DFT results

## orthorhombic Sc3HfAs4 (Cmmm)
r2SCAN results
E above hull: 0.0 meV/atom
E_coh per atom: 5.24 eV per atom
density of states at the Fermi energy: 0.22 per eV per atom
bare electronic specific heat coefficient γ: 4.16 mJ/(mol K²)
ρ: 6.30 g/cm³
formation energy with SOC: -1.502 eV per atom